First-principles data

compound; symmetry; theory; result
TiPtCoCu; Pmmm; PBEsol; "cell volume V 50.78 Å³; number of formula units Z 1"
AgCuO4; Amm2; PBEsol; "unit cell volume 125.1 Å³; number of formula units Z 2"